DFT-r2SCAN run on CaIn in Pm-3m finished: transition temperature T_c calculated with μ* set to 0.10 = 1.2 K, transition temperature T_c calculated with μ* set to 0.16 = 0.44 K
DFT-r2SCAN run on Sc8InS4 in No. 87 finished: transition temperature T_c calculated with μ* set to 0.10 = 0.00 K, transition temperature T_c calculated with μ* set to 0.16 = 0.00 K